Simulation summary

We ran DFT-PBE on TiTaOs2 (Fm-3m, cubic) and found that its cell volume is 248.5 Å³ and its number of atoms in the cell is 16.
We ran DFT-PBEsol on NiAs-type ScTe (P63/mmc, hexagonal) and found that its cell volume is 98.44 Å³ and its number of formula units Z is 2.
When Cu7Ga (Fm-3m, cubic) is calculated with PET-OMat-S (machine-learned potential), the cell volume (32 atoms) is 389.8 Å³ and the volume per atom is 12.18 Å³.
We ran rVV10 on InGaTe3 (Cmc21, orthorhombic) and found that its cell volume (20 atoms) is 669.6 Å³ and its volume per atom is 33.48 Å³.
We ran DFT-HSE06 on ordered Mg0.8Zn0.2Se (I4/m, tetragonal) and found that its cell volume is 401.0 Å³, its number of atoms in the cell is 20 and its volume per atom is 20.05 Å³.
When AgPdMoCl6 (P312, trigonal) is calculated with r2SCAN+U+rVV10, the cell volume (Z = 1) is 205.1 Å³ and the volume per atom is 22.79 Å³.
We ran DFT-PBEsol on Cd3MgSe4 (Cmmm, orthorhombic) and found that its cell volume is 350.8 Å³, its number of formula units Z is 2 and its volume per atom is 21.92 Å³.
We ran HSE06+D3(BJ) on Ga2Te4Se (C2/m) and found that its cell volume is 393.2 Å³ and its number of formula units Z is 2.
When NiAs-type TiS is calculated with PET-OMat-S (machine-learned potential), the cell volume (Z = 2) is 59.11 Å³.
When Si7P8 (C2/m, monoclinic) is calculated with HSEsol, the cell volume is 1288 Å³, the number of formula units Z is 4 and the volume per atom is 21.47 Å³.
We ran DFT-PBEsol on In2CuGa3O6 (C2/m, monoclinic) and found that its cell volume (24 atoms) is 291.4 Å³.
We ran DFT-PBEsol on Hg2In (I4/mmm, tetragonal) and found that its cell volume is 144.5 Å³ and its number of formula units Z is 2.